First-principles data

Cs₈K₈Pb₁₅TcCl₄₈ (space group P1, No. 1) by r2SCAN+rVV10 => bulk modulus 24 GPa
TiZrSn2Sb2 (space group P4mm) by LDA => density of states within about 0.2 eV of the Fermi level 0.499 states/eV per atom
Sc₃MoO₆ (space group R3̄, No. 148) by r2SCAN+U => volume 12.1 Å³/atom
Au₆InSn (space group P4/mmm, No. 123) by r²SCAN => states at the Fermi level per eV per atom of its element (Au 5d) 0.085, states at the Fermi level per eV per atom of its element (In 5s) 0.16, states at the Fermi level per eV per atom of its element (In 5p) 0.34, states at the Fermi level per eV per atom of its element (Sn 5s) 0.11, states at the Fermi level per eV per atom of its element (Sn 5p) 0.49
Ga₇As₄Sb₃ (space group R3m, No. 160) by PET-OMat-S+D3(BJ) (machine-learned potential) => lowest optical phonon at the zone centre (negative if imaginary) 27.80 cm⁻¹, mean lattice thermal conductivity at 300 K 13.20 W/(m K), lattice thermal conductivity across the c axis at 300 K 14.59 W/(m K), lattice thermal conductivity along the c axis at 300 K 10.42 W/(m K), mean lattice thermal conductivity at 300 K with a single isotope of each element 13.40 W/(m K)
BaAg₂GeSe₃S (space group P1, No. 1), electrons in the conduction band by r2SCAN + SOC (remark: The undoped crystal's own electrons and holes change the coefficient by 10 μV/K or more up to 10¹⁹ per cm³ at 900 K, and the second set's often at heavier doping and lower temperature too. Those values hang on the gap, and on giving electrons and holes the same relaxation time. r2SCAN usually makes a gap too narrow. HSE06 gives these bands a gap of 1.13 eV) => Seebeck coefficient at 300 K (doping 1e+18 per cm³) -417 μV/K, Seebeck coefficient at 300 K (doping 1e+19 per cm³) -229 μV/K, Seebeck coefficient at 300 K (doping 1e+20 per cm³) -82 μV/K, Seebeck coefficient at 300 K (doping 1e+21 per cm³) -36 μV/K
Pd₃In₇ (space group Im3̄m, No. 229) by r²SCAN => interband ε2 (0.5 eV) 34, interband ε2 (0.75 eV) 37, interband ε2 (1 eV) 39, interband ε2 (1.25 eV) 45, interband ε2 (1.5 eV) 43, interband ε2 (2 eV) 28
Pb₂PuO₅ (space group C2/m, No. 12) by r2SCAN shifted to the HSE06 gap => theoretical onset above band gap 0.22 eV, onset of direct absorption at 10 per μm 3.22 eV, direct absorption at 589 nm 0.00 per μm, efficiency of an ideal solar cell 0.5 μm thick by direct absorption 6.5 %
BaGe₂O₅ (space group Cmce, No. 64), Er-for-Ba substitution (ErBa), in the growth that favours it most by r2SCAN with HSE06 band edges (remark: further charges may be stable) => formation energy with Fermi level at valence band top (charge +1) -1.27 eV, formation energy with Fermi level at valence band top (charge -1) 6.68 eV
TlNpTiO₆ (space group P312, No. 149) by r²SCAN => electron density of states mass 19 m_e, effective density of conduction states at 300 K 2.1e+21 per cm³, distance to the next conduction band 0.63 eV, hole mass 3.2 m_e, hole density of states mass 7.1 m_e, effective density of valence states at 300 K 4.8e+20 per cm³
YBiO₄ (space group P2₁/c, No. 14) by r²SCAN => mean Bader basin volume (Y) 12.4 Å³, mean Bader basin volume (Bi) 12.8 Å³, mean Bader basin volume (O) 13.8 Å³
LaAu3Al (space group P63/mmc) by r²SCAN => states at Fermi level with spin-orbit coupling 0.63 per eV per atom
NaIn₂WF₈ (space group C2/m, No. 12) by r2SCAN+U => electrons per atom (filled shells, F 2p) 5.6, band centre from the valence band top (filled shells, F 2p) -6.22 eV
ScZrMn₃Co (space group Amm2, No. 38) by r²SCAN => formation energy -0.18 eV/atom
YMgScS4 (space group Imma) by r²SCAN => gap slope with pressure -19.5 meV/GPa, theoretical gap slope with log volume 1.37 eV, theoretical least direct gap slope with log volume 1.37 eV, hydrostatic bulk modulus 70.2 GPa
HoAu₂In (space group Fm3̄m, No. 225) by r²SCAN => colour CIELAB (L*) 90, colour CIELAB (a*) -4, colour CIELAB (b*) 17, colour CIELAB (C*) 18
CsAg2MnCl6 (space group P-1) by r2SCAN+U+rVV10 => plasma frequency 0.37 eV, rms Fermi velocity 0.81 ×10⁵ m/s, resistivity times mean free path 342 ×10⁻¹⁶ Ω m², lowest plasma frequency 0.07 eV, highest plasma frequency 0.62 eV, resistivity times mean free path along best axis 133 ×10⁻¹⁶ Ω m²
NiPtZn (space group Amm2, No. 38) by r²SCAN => theoretical band gap 0.00 eV
Ca₂PtZn₂ (space group C2/m, No. 12) by r²SCAN => interband ε2 (3 eV) 7.4, interband ε2 (5 eV) 3.9
Rb2CrF5 (space group P4/mmm), +4.5% biaxial strain in the (001) plane, other dimensions held by PBEsol+U => net magnetic moment 0.00 μB/atom
Ba₂CaFeO₆ (space group Fm3̄m, No. 225), at 600 K by r2SCAN+U => median free path (heat carriers) 27 nm, median speed (heat carriers) 2.9 km/s, median lifetime (heat carriers) 9.7 ps
WRh5 (space group Amm2) by r²SCAN => volume 14.0 Å³/atom
Y3RuO7 (space group Amm2), at 300 K by r²SCAN => frequency below which heat is carried in 100 nm grains (50%) 79 cm-1, frequency below which heat is carried in 100 nm grains (90%) 339 cm-1
Ba₅Ga (space group P4/mmm, No. 123) by GGA-PBEsol => theoretical band gap 0.00 eV